Computed values

When C16H16BrNO2 (#2) is calculated with r²SCAN+rVV10, the electron band mass is 3.80 mₑ.
We ran rVV10 on CCl2Se4 (#33) and found that its average volume per atom is 25.3 Å3/atom.
When Co2PdNi4 (#107) is calculated with EAM (force field) (remark: without LO-TO splitting), the ω_max(Γ) is 304 cm-1.
We ran r²SCAN + SOC on Cu2B2SeS3 (#5) and found that its r2SCAN band gap with spin-orbit coupling is 1.80 eV.